Simulation summary

Q: What does r²SCAN+rVV10 give for NaTl2U3Se8 in No. 160?
A: The magnetisation μ0M is 0.13 T and the spin polarization of the density of states at the Fermi level is 100 %.

Q: What does r2SCAN give for CaRhN in No. 123?
A: The unscreened Drude plasma energy is 5.96 eV, the lowest principal unscreened plasma frequency is 2.59 eV, the lowest plasmon frequency is 4.41 eV, the extent of the optically clear region above the plasmon energy is 0.00 eV, the plasmonic figure of merit −ε′/ε″ at 633 nm is 0.44 and the solar absorptance αs (opaque) is 41 %.

Q: What does HSE06 give for a F-on-O substitution in cubic ZrOS (remark: further charges may be stable)?
A: The (+1/0) CTL above the VBM is 3.35 eV and the (+1/0) CTL below the CBM is 0.19 eV.

Q: What does r2SCAN give for KCe(NH2)4 in C2/c?
A: The energy above the convex hull is 0.0 meV/atom, the cohesive energy is 3.62 eV per atom and the ρ_calc is 2.43 g cm⁻³.

Q: What does LDA give for PdIn in No. 198?
A: The calculated bandgap energy is 0.0 eV.
In experiments on PdIn (B2, Pm-3m), the band gap is 0 eV (a metal, no gap).

Q: What does r²SCAN+rVV10 give for SnO monolayer contacted by Ca2N (remark: the sheet didn't stay whole)?
A: The unrelaxed work of adhesion is 1.55 J/m^2, the interface distance d is 2.93 Å, the contact work function is 3.57 eV and the sheet-induced vacuum level shift is 0.112 eV.

Q: What does r²SCAN+rVV10 give for SrGe2F6 in C2/m?
A: The modulus of rigidity is 15.4 GPa, the Young's modulus E is 40.5 GPa, the Poisson's ratio (μ) is 0.32, the ρ_calc is 4.00 g cm⁻³, the hydrostatic bulk modulus is 34.6 GPa and the universal elastic anisotropy (AU) is 4.4.

Q: What does r2SCAN give for skutterudite RhAs3?
A: The C33 is 248 GPa, the C44 is 79.5 GPa and the C66 is 79.5 GPa.

Task: estimate the PET-OMat-S (machine-learned potential) result for Zr12ScAl5N6 in No. 189.
Answer: heat of formation -1.1 eV per atom

Q: What does r2SCAN give for TaVMo2 in Pmma?
A: The unscreened Drude plasma energy is 7.17 eV, the lowest principal unscreened plasma frequency is 6.41 eV, the lowest plasmon frequency is 11.47 eV, the plasmonic figure of merit −ε′/ε″ at 633 nm is 0.03, the solar absorptance αs (opaque) is 33 % and the daylight transmittance of a 10 nm film is 18 %.

Task: estimate the r²SCAN+rVV10 result for C6H8N2O3S in No. 14.
Answer: mean Bader effective charge QB of C 0.10 e, mean Bader effective charge QB of H 0.34 e, mean Bader effective charge QB of O -1.42 e, mean Bader effective charge QB of N -1.23 e and mean Bader effective charge QB of S 3.37 e

Q: What does r2SCAN give for Sr4CuAg3Zn2 in Cm?
A: The cell volume per atom is 27 A^3/atom.

Q: What does r2SCAN give for Pt2Ge on diamond(001)?
A: The interfacial energy γ is 3.91 J/m^2.

Task: estimate the LDA result for BaSCl in No. 12.
Answer: cell volume per atom 27 A^3/atom

Q: What does r²SCAN+rVV10 give for TlInGa2I4 in P2/m?
A: The calculated minimum direct band gap with spin-orbit coupling is 1.19 eV.

Q: What does r2SCAN give for RhSn on InGaAs2(001)?
A: The interfacial energy γ is 0.85 J/m^2.